Computed values

compound, symmetry, method, result
KLa2PtO5, P4/mbm, r2SCAN, net magnetic moment per f.u. 0.00 μ_B
Cd8Si25C25, P3m1, PBEsol, total spin moment per formula unit 0.00 μB